Simulation summary

| Formula | Space group | Method | Electronic heat capacity coefficient γ_el (SOC included) [mJ/(mol K²)] |
|---|---|---|---|
| COsTc2 | P-6m2, #187 | PBEsol with the coupling to phonons, with spin-orbit coupling | 6.19 |